Computed values

YAgO2 (P63/mmc)
functional: DFT-r2SCAN
√⟨u_c²⟩ of Ag at 298 K: 0.078 Å
u_rms of Ag perpendicular to c at 298 K: 0.157 Å
√⟨u_c²⟩ of Y at 298 K: 0.106 Å
u_rms of Y perpendicular to c at 298 K: 0.068 Å
√⟨u_c²⟩ of O at 298 K: 0.083 Å
u_rms of O perpendicular to c at 298 K: 0.089 Å